Computed values

r2SCAN gives GaAl7N8 (Cm) an average net Bader charge per Ga atom of 1.64 e, an average net Bader charge per Al atom of 2.49 e and an average net Bader charge per N atom of -2.38 e.

r2SCAN gives Mg2Ag3Au4 (C2/m) an average net Bader charge per Mg atom of 1.63 e, an average net Bader charge per Ag atom of -0.11 e and an average net Bader charge per Au atom of -0.73 e.

r2SCAN gives AcPd4Al (Cmmm) an average net Bader charge per Ac atom of 1.76 e, an average net Bader charge per Pd atom of -0.85 e and an average net Bader charge per Al atom of 1.63 e.

r2SCAN predicts that Ca2Ir2In3 (C2/m) has an average net Bader charge per Ca atom of 1.38 e, an average net Bader charge per Ir atom of -1.58 e and an average net Bader charge per In atom of 0.13 e.

r2SCAN+rVV10 gives Sr6Bi2PN (P2_1/c) an average net Bader charge per Sr atom of 1.37 e, an average net Bader charge per Bi atom of -2.03 e, an average net Bader charge per P atom of -2.09 e and an average net Bader charge per N atom of -2.06 e.

r2SCAN predicts that LaCuZn2Al (Imm2) has an average net Bader charge per La atom of 1.51 e, an average net Bader charge per Cu atom of -1.15 e, an average net Bader charge per Zn atom of -0.57 e and an average net Bader charge per Al atom of 0.78 e.

r2SCAN+rVV10 predicts that CsRhP2S7 (C2) has an average net Bader charge per Cs atom of 0.85 e, an average net Bader charge per Rh atom of 0.64 e, an average net Bader charge per P atom of 1.54 e and an average net Bader charge per S atom of -0.65 e.

r2SCAN predicts that Ti6PdGaN2 (Fm-3m) has an average net Bader charge per Ti atom of 1.34 e, an average net Bader charge per Pd atom of -2.18 e, an average net Bader charge per Ga atom of -1.73 e and an average net Bader charge per N atom of -2.05 e.